{"compound": "Ba2YTaO6", "space_group": "Fm-3m", "system": "praseodymium atom occupying an yttrium lattice site, growth conditions most conducive to defect formation", "method": "r²SCAN with HSE06 band edges", "remark": "further charges may be stable; The perfect crystal gains by a distortion that a defect or a carrier set off in another calculation, so it is probably unstable at 0 K, and these numbers are for the undistorted form", "formation energy with the Fermi level at midgap [eV]": 0.24}
{"compound": "BaTe", "space_group": "P63/mmc", "system": "lithium at an interstitial site, growth conditions most conducive to defect formation", "method": "r²SCAN+rVV10 with HSE06 band edges", "formation energy with the Fermi level at midgap [eV]": 0.19}